DFT results

crystal & space group & theory & result \\
\hline
LaNiCu2Al4 & R-3m & r2SCAN meta-GGA & volume-normalised absorption cross-section of a small spherical particle in water over 400–700 nm 16 μm²/μm³; volume-normalised absorption cross-section of a small spherical particle in water over 700–1350 nm 7.1 μm²/μm³ \\
MoW$_2$Te$_6$ & P$\bar{6}$m2, No. 187 & r2SCAN shifted to the HSE06 gap + spin-orbit coupling & theoretical absorption onset relative to the band gap 0.21 eV; direct absorption edge (α = 10 μm⁻¹) 1.69 eV; optical absorption coefficient for vertical transitions at a wavelength of 589 nm 26 per μm; ideal solar cell efficiency for a 0.5 μm thick absorber with direct absorption only 25.9 % \\